DFT (r2SCAN) gives cubic Cu₂TiGa (F-43m, cubic) a reflectivity (450 nm) of 35 %, a reflectivity (550 nm) of 41 %, a reflectivity (633 nm) of 40 % and a reflectivity (650 nm) of 41 %.